Simulation summary

When MgCo2Pd9 (space group I4/mmm) is calculated with DFT (r2SCAN), the cell volume V is 697.5 Å³, the number of formula units Z is 4 and the volume per atom is 14.53 Å³.